First-principles data

We ran AM05 on orthorhombic GaS (gallium monosulfide) (space group #58) and found that its calculated VBM–CBM gap is 1.81 eV. In experiments on GaS (phase not stated), the band gap is 2.5 eV (indirect, bulk).